DFT results

Cu8GaSiGe in Imm2 by DFT-PBEsol => conventional cell volume (22 atoms) 273.3 Å³
AlGa3Te2Se2 in P1 by MACE-MPA-0+D3(BJ) (machine-learned potential) => conventional cell volume (8 atoms) 218.4 Å³
CsCl-type LaZn in Pm-3m by DFT-PBE => conventional cell volume (Z = 1) 53.37 Å³, volume per atom 26.68 Å³
K$_3$TeH in Pm-3m, cubic by PBE+D3(BJ) => conventional cell volume (Z = 1) 146.7 Å³
NaRu$_3$Si$_2$ in P6/mmm, hexagonal by SevenNet-l3i5 (machine-learned potential) => conventional cell volume (6 atoms) 97.95 Å³
Au2In7Sn in P1 by HISS => conventional cell volume (10 atoms) 247.4 Å³
Mg$_3$ZnO$_4$ in Pm-3m, cubic by DFT-PBEsol => conventional cell volume 75.58 Å³, number of formula units Z 1
Cd3HgTe4 in Cm by PET-OMat-S (machine-learned potential) => conventional cell volume 584.3 Å³, number of formula units Z 2
Au$_5$Ag$_4$Sn in P3m1, trigonal by DFT-r2SCAN => conventional cell volume 202.9 Å³, number of atoms in the cell 10
(H$_3$O)Cs$_2$HSeO$_4$(SeO$_4$)·H$_2$O in P1, triclinic by DFT-r2SCAN => conventional cell volume 378.2 Å³, number of atoms in the cell 20, volume per atom 18.91 Å³
Sc$_3$TiN$_4$ in Pm-3m, cubic by PET-OMAD-S (machine-learned potential) => conventional cell volume (Z = 1) 84.57 Å³
Ge$_6$TeSe$_5$ in Cm, monoclinic by rev-vdW-DF2 => conventional cell volume 598.4 Å³, number of formula units Z 2